[r²SCAN+rVV10] UPbF6 (space group Fm-3m): cell volume V = 791.7 Å³, number of atoms in the cell = 32
[PBEsol] MgAu2SiS4 (space group Pmn21): cell volume V (Z = 2) = 333.1 Å³
[r²SCAN+rVV10] AuNb3 (space group Pm-3n): cell volume V (Z = 2) = 140.8 Å³
[HSE06] AlGa3BAs5 (space group Cm): cell volume V = 416.5 Å³, number of formula units Z = 2, volume per atom = 20.82 Å³
[r2SCAN] Cs2SrN12 (space group Cmcm): cell volume V (Z = 8) = 2179 Å³, volume per atom = 18.16 Å³
[r2SCAN] Al2AuRbTe4 (space group P-1): cell volume V = 325.1 Å³, number of atoms in the cell = 8
[PBE] Al7CuNb2Ta (space group Cm): cell volume V (Z = 2) = 352.1 Å³
[SevenNet-0 (machine-learned potential)] InAu2Pt (space group I-4m2): cell volume V (Z = 2) = 144.1 Å³, volume per atom = 18.01 Å³
[r²SCAN+rVV10] Ca12HgPb3Sn4As6Se10 (space group P-3m1): cell volume V (Z = 1) = 955.4 Å³
[MACE-MPA-0 (machine-learned potential)] CuZr4 (space group I4/mmm): cell volume V = 209.6 Å³, number of formula units Z = 2
[r²SCAN+U+rVV10] Mn3K2I8 (space group R-3m): cell volume V (hexagonal axes, Z = 3) = 1516 Å³, volume per atom = 38.87 Å³
[PBEsol] BaCaHf2O6 (space group P4/mmm): cell volume V = 138.3 Å³, number of formula units Z = 1
[r²SCAN+D3(BJ)] NbW3S7Se (space group P3m1): cell volume V = 223.0 Å³, number of formula units Z = 1
[r2SCAN] Rh3Ce (space group Pm-3m): cell volume V (Z = 1) = 65.52 Å³, volume per atom = 16.38 Å³
[r2SCAN] TlPdRa (space group C2/m): cell volume V (Z = 4) = 368.3 Å³
[PBE] LiIO3 (space group P63): cell volume V = 138.4 Å³, number of formula units Z = 2, volume per atom = 13.84 Å³
[PBEsol] MnS (space group R-3m): cell volume V (hexagonal axes, 6 atoms) = 95.64 Å³, volume per atom = 15.94 Å³
[r2SCAN] RuCoGd (space group Imma): cell volume V = 203.5 Å³, number of atoms in the cell = 12, volume per atom = 16.96 Å³
[SOGGA] HgK2SiTe4 (space group I-42m): cell volume V (Z = 2) = 501.2 Å³
[MS2] CsCl-type MgPd: cell volume V = 31.35 Å³, number of formula units Z = 1
[r2SCAN] TlAsO3 (space group P21): cell volume V = 186.5 Å³, number of atoms in the cell = 10, volume per atom = 18.65 Å³
[SevenNet-0 (machine-learned potential)] Cu6Nb7 (space group R-3m): cell volume V (hexagonal axes, 39 atoms) = 591.4 Å³
[r2SCAN] In3La (space group Pm-3m): cell volume V = 108.3 Å³, number of atoms in the cell = 4, volume per atom = 27.08 Å³
[PBEsol] ZrHfO4 (space group Cmmm): cell volume V (12 atoms) = 150.1 Å³